Computed values

According to PBE, Ti2Pd2In [No. 127] has a cell volume of 173.0 Å³ and a number of atoms in the cell of 10.
According to r2SCAN, Pt2TiO6 [No. 162] has a unit-cell volume of 94.86 Å³ and a number of atoms in the cell of 9.
According to PBE, W2MoO9 [No. 123] has a volume of the conventional unit cell (Z = 1) of 167.6 Å³.
At the r2SCAN+U level, MnCmTeO6 [No. 15] shows a volume of the conventional unit cell of 470.9 Å³ and a number of atoms in the cell of 36.
According to r2SCAN+rVV10, MgH6C2O6S2 [P-3] has a conventional cell volume of 205.0 Å³ and a number of atoms in the cell of 17.
According to HSE06, SrGaTaO5 [C2/c] has a unit cell volume of 438.7 Å³ and a number of formula units Z of 4.
According to MS0, FrInSe2 [No. 166] has a unit cell volume (hexagonal axes) of 378.9 Å³ and a number of atoms in the cell of 12.
According to r2SCAN+rVV10, KSbP2Se6 [P21] has a unit cell volume (20 atoms) of 549.0 Å³ and a volume per atom of 27.45 Å³.
According to r2SCAN, Cs2PO3F [No. 62] has a cell volume V of 586.6 Å³, a number of formula units Z of 4 and a volume per atom of 20.95 Å³.
At the SevenNet-0 (machine-learned potential) level, GaKO2 [No. 194] shows a volume of the unit cell of 116.5 Å³ and a number of formula units Z of 2.
At the HSE06+D3 level, Tl2Se [No. 157] shows a unit cell volume of 265.8 Å³, a number of formula units Z of 3 and a volume per atom of 29.53 Å³.
According to PET-MAD-S 1.6 (machine-learned potential), Tl4C3 [R-3m] has a conventional cell volume (hexagonal axes, Z = 3) of 408.7 Å³ and a volume per atom of 19.46 Å³.
According to rev-vdW-DF2, Sn4SSe2Te [No. 6] has a volume of the unit cell of 226.1 Å³ and a number of formula units Z of 1.
At the r2SCAN+rVV10 level, W2Se3S [P3m1] shows a volume of the conventional unit cell of 119.9 Å³ and a number of formula units Z of 1.
At the PBEsol level, Ta3Nb5N8 [No. 156] shows a conventional cell volume of 170.4 Å³ and a number of atoms in the cell of 16.
According to PET-OMAD-S (machine-learned potential), WSi3C4 [Cm] has a cell volume of 176.2 Å³ and a number of formula units Z of 2.
At the r2SCAN level, double perovskite Ba2CdWO6 [Fm-3m] shows a cell volume (Z = 4) of 584.9 Å³ and a volume per atom of 14.62 Å³.
According to PBEsol, Y4N2S2Se [No. 12] has a volume of the conventional unit cell (18 atoms) of 381.0 Å³ and a volume per atom of 21.16 Å³.
At the LDA level, BaTa2S6 [P-31m] shows a cell volume V (Z = 1) of 218.8 Å³ and a volume per atom of 24.31 Å³.
At the MACE-MPA-0 (machine-learned potential) level, Ba4BiO6 [No. 167] shows a unit cell volume (hexagonal axes) of 1309 Å³, a number of atoms in the cell of 66 and a volume per atom of 19.83 Å³.
According to MS2, In3I2Br [No. 187] has a unit cell volume of 234.8 Å³ and a number of atoms in the cell of 6.
According to r2SCAN, Mn2NH [No. 164] has a unit cell volume of 33.96 Å³ and a number of atoms in the cell of 4.
At the r2SCAN+rVV10 level, Sr2MgI6 [No. 12] shows a cell volume V of 754.9 Å³, a number of atoms in the cell of 18 and a volume per atom of 41.94 Å³.
According to revPBE, hexagonal TbInO3 [No. 185] has a unit cell volume (Z = 6) of 444.6 Å³ and a volume per atom of 14.82 Å³.